Simulation summary

Task: estimate the r²SCAN result for Sc₂MnPd₅ (space group Pbam, no. 55).
Answer: J_s 0.42 T and spin polarization at the Fermi level -76 %